We ran DFT-r2SCAN on V2WCr3 (space group Cmmm, orthorhombic) and found that its E_above_hull is 80 meV per atom, its energy of cohesion is 4.58 eV atom⁻¹, its total DOS at the Fermi energy is 0.73 per eV per atom, its unrenormalised electronic heat capacity coefficient is 10.38 mJ/(mol K²), its density is 9.38 g/cm³ and its formation energy per atom including spin-orbit coupling is 0.053 eV atom⁻¹.
When Ni2Rh2IrPt2 (space group C2/m) is calculated with DFT-r2SCAN, the E_above_hull is 80 meV per atom, the energy of cohesion is 5.53 eV atom⁻¹, the total DOS at the Fermi energy is 1.22 per eV per atom, the unrenormalised electronic heat capacity coefficient is 20.09 mJ/(mol K²), the density is 15.84 g/cm³ and the formation energy per atom including spin-orbit coupling is -0.012 eV atom⁻¹.
We ran DFT-r2SCAN on Ni3Pt2Si2 (space group C2/m, monoclinic) and found that its E_above_hull is 57 meV per atom, its energy of cohesion is 5.47 eV atom⁻¹, its total DOS at the Fermi energy is 0.43 per eV per atom, its unrenormalised electronic heat capacity coefficient is 7.14 mJ/(mol K²), its density is 11.97 g/cm³ and its formation energy per atom including spin-orbit coupling is -0.508 eV atom⁻¹.
We ran r2SCAN+rVV10 on amorphous Hf85La15 oxide (remark: a learned potential made the glass) and found that its vibrational entropy at 300 K is 2.55 k_B per atom and its ZPVE is 65.0 meV per atom.
We ran DFT-r2SCAN on Sr2PdInO6 (space group P21/c) and found that its E_above_hull is 64 meV per atom, its energy of cohesion is 4.57 eV atom⁻¹, its total DOS at the Fermi energy is 0.54 per eV per atom, its unrenormalised electronic heat capacity coefficient is 12.8 mJ/(mol K²) and its density is 6.24 g/cm³.
We ran r2SCAN+U on KNiAl2(PO4)3·2H2O (space group C2/c, monoclinic) and found that its CV at 50 K is 55 J/(mol K), its CV at 100 K is 142 J/(mol K), its CV at 200 K is 278 J/(mol K), its CV at 298 K is 368 J/(mol K), its CV at 600 K is 500 J/(mol K) and its CV at 1000 K is 558 J/(mol K).
When MgNbPt2 (space group P4/mmm, tetragonal) is calculated with PBEsol+DMFT, the electronic specific-heat coefficient γ is 3.504 mJ/(mol K²).
We ran DFT-PBEsol on ScAlN2 (space group Pmmm) and found that its minimum optical phonon frequency ω_min at the Γ point (imaginary modes negative) is 167.3 cm-1, its directionally averaged linear coefficient of thermal expansion (CTE) at 300 K is 8.699 ×10⁻⁶ K⁻¹, its Grüneisen coefficient at a temperature of 300 K is 1.981, its CP(T = 300 K) is 73.16 J/(mol K) and its entropy at 298.15 K is 56.56 J/(mol K).
When ZrMnRh2 (space group Fm-3m) is calculated with DFT-r2SCAN, the E_above_hull is 0.0 meV per atom, the energy of cohesion is 5.72 eV atom⁻¹, the total DOS at the Fermi energy is 0.29 per eV per atom, the unrenormalised electronic heat capacity coefficient is 2.72 mJ/(mol K²) and the density is 9.20 g/cm³.
We ran DFT-r2SCAN on La7Pt5In6Ge3 (space group P-6, hexagonal) and found that its E_above_hull is 0.0 meV per atom, its energy of cohesion is 4.94 eV atom⁻¹, its total DOS at the Fermi energy is 0.47 per eV per atom, its unrenormalised electronic heat capacity coefficient is 23.1 mJ/(mol K²), its density is 9.17 g/cm³ and its formation energy per atom including spin-orbit coupling is -1.032 eV atom⁻¹.
Experiment gives FeO(OH) (Pnma) a standard entropy of 118.8 J/(mol K) for Fe2O3(H2O) (goethite, 298 K). We ran r2SCAN+U on goethite (FeO(OH)) (space group Pnma, orthorhombic) and found that its phonon entropy at 50 K is 1.6 J/(mol K), its phonon entropy at 100 K is 9.2 J/(mol K), its phonon entropy at 200 K is 31.6 J/(mol K), its phonon entropy at 298 K is 53.2 J/(mol K), its phonon entropy at 600 K is 104.0 J/(mol K) and its phonon entropy at 1000 K is 147.6 J/(mol K).
We ran PBEsol+DMFT on RuCo2Ag (space group P3m1, trigonal) (at 6 GPa) and found that its electronic specific-heat coefficient γ is 59.88 mJ/(mol K²).
When RuZn (space group Pm-3m, cubic) is calculated with PBEsol+DMFT, the electronic specific-heat coefficient γ is 11.136 mJ/(mol K²).
We ran PBEsol+DMFT on the (100) surface plane of Mo2Co3Si4 (space group Imm2, orthorhombic) (7.7 Å slab) and found that its electronic specific-heat coefficient γ is 11.979 mJ/(mol K²).
We ran PBEsol+DMFT on TiCo7 (space group Fm-3m, cubic) ((001) plane strained biaxially by -1.5%) and found that its electronic specific-heat coefficient γ is 46.192 mJ/(mol K²).
When ZrPtCu (space group I4mm, tetragonal) is calculated with DFT-r2SCAN, the E_above_hull is 73 meV per atom, the energy of cohesion is 5.84 eV atom⁻¹, the total DOS at the Fermi energy is 0.38 per eV per atom, the unrenormalised electronic heat capacity coefficient is 2.67 mJ/(mol K²), the density is 11.75 g/cm³ and the formation energy per atom including spin-orbit coupling is -0.732 eV atom⁻¹.
We ran DFT-r2SCAN on CeCo2As2 (space group I4/mmm, tetragonal) and found that its E_above_hull is 41 meV per atom, its energy of cohesion is 4.58 eV atom⁻¹, its total DOS at the Fermi energy is 0.62 per eV per atom, its unrenormalised electronic heat capacity coefficient is 7.35 mJ/(mol K²) and its density is 8.17 g/cm³.
We ran r2SCAN+U on Sr2CrO4Cl (space group Pbcm, orthorhombic) and found that its CV at 50 K is 38.4 J/(mol K), its CV at 100 K is 89.6 J/(mol K), its CV at 200 K is 138.4 J/(mol K), its CV at 298 K is 160.8 J/(mol K), its CV at 600 K is 186.4 J/(mol K) and its CV at 1000 K is 194.4 J/(mol K).
We ran PBEsol+DMFT on TiSeTe (space group P-3m1, trigonal) and found that its electronic specific-heat coefficient γ is 3.708 mJ/(mol K²).
When Ca2AgAu3Ga4 (space group P-4m2, tetragonal) is calculated with DFT-r2SCAN, the E_above_hull is 15 meV per atom, the energy of cohesion is 3.41 eV atom⁻¹, the total DOS at the Fermi energy is 0.39 per eV per atom, the unrenormalised electronic heat capacity coefficient is 9.3 mJ/(mol K²), the density is 8.68 g/cm³ and the formation energy per atom including spin-orbit coupling is -0.563 eV atom⁻¹.
We ran r2SCAN+rVV10 on Cs2PbAs2S6 (space group P-3m1, trigonal) and found that its E_above_hull is 68 meV per atom, its energy of cohesion is 3.33 eV atom⁻¹, its total DOS at the Fermi energy is 0.03 per eV per atom, its unrenormalised electronic heat capacity coefficient is 0.8 mJ/(mol K²), its density is 4.18 g/cm³ and its formation energy per atom including spin-orbit coupling is -0.656 eV atom⁻¹.
We ran DFT-r2SCAN on K2Zn3ScF12 (space group R-3m, rhombohedral) and found that its E_above_hull is 45 meV per atom, its energy of cohesion is 4.08 eV atom⁻¹, its total DOS at the Fermi energy is 0.21 per eV per atom, its unrenormalised electronic heat capacity coefficient is 9.2 mJ/(mol K²) and its density is 3.27 g/cm³.
We ran DFT-r2SCAN on PdAg4 (space group C2/m, monoclinic) and found that its E_above_hull is 36 meV per atom, its energy of cohesion is 3.14 eV atom⁻¹, its total DOS at the Fermi energy is 0.26 per eV per atom, its unrenormalised electronic heat capacity coefficient is 3.10 mJ/(mol K²) and its density is 10.6 g/cm³.
We ran DFT-r2SCAN on CsAlBP2O8(OH) (space group P21/c, monoclinic) and found that its phonon entropy at 50 K is 20 J/(mol K), its phonon entropy at 100 K is 58 J/(mol K), its phonon entropy at 200 K is 142 J/(mol K), its phonon entropy at 298 K is 219 J/(mol K), its phonon entropy at 600 K is 405 J/(mol K) and its phonon entropy at 1000 K is 572 J/(mol K).